trigonal Cr1 In1 O6 Te1 (#150), temperature: 300 | HSE (remark: without scattering by spins) | lattice thermal conductivity in its best direction at 300 K by the Boltzmann equation in HSE06: 13.65 W/(m K) | mean lattice thermal conductivity with one isotope of each element at 300 K by the Boltzmann equation in HSE06: 13.73 W/(m K) | lattice thermal conductivity along a at 300 K by the Boltzmann equation in HSE06: 13.65 W/(m K) | lattice thermal conductivity along b at 300 K by the Boltzmann equation in HSE06: 13.65 W/(m K) | lattice thermal conductivity along c at 300 K by the Boltzmann equation in HSE06: 13.40 W/(m K)
ML h-BN/IrO<sub>2</sub>(110) | r2SCAN+rVV10 with HSE06 band edges | electron barrier: 4.186 eV | hole barrier: 1.435 eV
CaAsSe3 (P21/c) | r2SCAN+rVV10 shifted to the HSE06 gap | refractive index at long wavelengths: 2.75 | electronic permittivity: 7.57 | refractive index at 589 nm: 3.14 | birefringence at long wavelengths: 0.114 | birefringence at 589 nm: 0.254 | onset of direct absorption at 1 per μm: 2.47 eV
ZnWMoO6 (P42nm) | r²SCAN | volume: 10.9 Å³/atom
Ga5N2As3 (R3m), at 3 GPa | r²SCAN | lowest optical phonon at the zone centre (negative if imaginary): 47.41 cm⁻¹
orthorhombic Ag1 Au1 Ba4 O6 (#63), at 300 K | r²SCAN | cubic forces at classical thermal displacements percent of harmonic: 19 | four phonon percent of heat carrying phonons scattering: 10 | tunnelling percent of conductivity: 12
cubic Mo1 N4 Ti3(310) surface (#221) | r²SCAN | surface energy: 1.70 J/m2
cubic Cl6 H8 P2 Pu1 (#225) | r2SCAN+rVV10 | energy above hull: 24 meV/atom | cohesive energy: 3.06 eV/atom | density: 2.90 g/cm³ | formation energy with spin-orbit coupling: -0.861 eV/atom
trigonal Ge1 Hf36 P17 Sn18 (#164) | r²SCAN | formation energy: -0.87 eV/atom
orthorhombic Tl1 V5 (#65) | PBEsol+DMFT | largest lasting moment of a d shell in the paramagnet: 0.387 μB | largest instantaneous moment of a d shell: 2.002 μB | mass enhancement of the quasiparticles: 1.343
triclinic C<sub>17</sub>H<sub>18</sub>N<sub>2</sub>OS (#2) | r2SCAN+rVV10 | nearest neighbours (H–N): 1.02 Å | nearest neighbours (C–H): 1.08 Å | nearest neighbours (C–O): 1.23 Å | nearest neighbours (C–N): 1.33 Å | nearest neighbours (C–C): 1.38 Å | nearest neighbours (C–S): 1.68 Å
orthorhombic Al1 Br1 S1 (#31) | BEEF-vdW | lowest optical phonon at the zone centre (negative if imaginary): 44.54 cm⁻¹
chalcopyrite ZnSiP<sub>2</sub> | r²SCAN | formation energy: -0.40 eV/atom; vs experimental value: formation enthalpy -0.321 eV/atom
monoclinic F8 H2 Na2 Ru1 (#12) | r²SCAN | energy above hull: 0.0 meV/atom | cohesive energy: 3.82 eV/atom | density: 3.39 g/cm³
Ag2InGaSe2Te2 (C2), +1% biaxial strain in the (001) plane | HSE | calculated smallest direct gap: 1.087 eV | energy relative to the unstrained cell: 1.356 meV/atom | mean in-plane stress, positive in tension: 0.732 GPa
cubic Ni6 Sn1 Y12 (#204) | r²SCAN | net magnetic moment: 0.09 μB/atom